Simulation summary

At the r²SCAN level, α-lead(II) orthovanadate shows a shear modulus of 22 GPa and a Young's modulus of 56 GPa.
According to r²SCAN, TbAgSb₂ in P4/nmm, #129 has a shear modulus of 34 GPa and a Young's modulus of 88 GPa.
At the r²SCAN level, FeCoGa₂ in P4/mmm, #123 shows a shear modulus of 77 GPa and a Young's modulus of 196 GPa.
At the r²SCAN+rVV10 level, ZrSe2S in P21/m shows a shear modulus of 25.6 GPa, a Young's modulus of 63.3 GPa, a Poisson ratio of 0.23, a density of 5.08 g/cm³, a hydrostatic bulk modulus of 35.8 GPa and a universal anisotropy index of 1.3.
According to r²SCAN, La3Ru2Cu in P4/mmm has a shear modulus of 18.9 GPa, a Young's modulus of 52.4 GPa, a Poisson ratio of 0.38, a density of 8.20 g/cm³, a hydrostatic bulk modulus of 75.8 GPa and a universal anisotropy index of 2.4.
At the r²SCAN level, C15 ScAl₂ shows a shear modulus of 80 GPa and a Young's modulus of 187 GPa.
According to r²SCAN, Sc₄RuCu₂ in R3̄m, #166 has a shear modulus of 41.2 GPa, a Young's modulus of 106 GPa, a Poisson ratio of 0.29, a density of 5.18 g/cm³, a hydrostatic bulk modulus of 83.3 GPa and a universal anisotropy index of 0.64.
At the r²SCAN level, CoNi2Pt in P4/mmm shows a shear modulus of 104 GPa and a Young's modulus of 269 GPa.
At the r²SCAN level, CaMnO3 in Pnma shows a shear modulus of 114 GPa and a Young's modulus of 288 GPa.
At the r²SCAN level, SrCoAuP in P4/nmm, #129 shows a shear modulus of 36.7 GPa, a Young's modulus of 95.5 GPa, a Poisson ratio of 0.30, a density of 7.86 g/cm³, a hydrostatic bulk modulus of 79.3 GPa and a universal anisotropy index of 1.2.
At the r²SCAN level, Zr₃NiO in Cmcm, #63 shows a shear modulus of 76 GPa and a Young's modulus of 196 GPa.
According to r²SCAN, Ag₂Mg₂TeO₆ in C2/m, #12 has a shear modulus of 30.3 GPa, a Young's modulus of 81.1 GPa, a Poisson ratio of 0.34, a density of 5.34 g/cm³, a hydrostatic bulk modulus of 78.5 GPa and a universal anisotropy index of 16.